## Cs2AuTl2In4 (space group I4/mmm)
PBEsol results
volume of the unit cell (18 atoms): 588.1 Å³

## Ni9Se8 (space group Fm-3m)
r2SCAN results
unit cell volume (68 atoms): 1153 Å³

## Mg3Sc4Ti (space group P4/mmm)
MS-B86bl results
volume of the unit cell (Z = 1): 186.3 Å³

## Mn2VO6 (space group P2_1/c)
r2SCAN+U results
cell volume V (18 atoms): 170.3 Å³

## Ca2Si3O8 (space group C2/m)
PBEsol results
unit cell volume (26 atoms): 270.7 Å³

## C5H12ClGaO (space group P2_1/c)
r2SCAN+rVV10 results
cell volume V: 818.4 Å³
number of atoms in the cell: 80

## AlCrSbO6 (space group P4_2nm)
r2SCAN+U results
unit-cell volume (Z = 2): 179.1 Å³

## NbTa2W3 (space group P4/mmm)
r2SCAN+SOC results
volume of the unit cell (Z = 1): 100.8 Å³
volume per atom: 16.80 Å³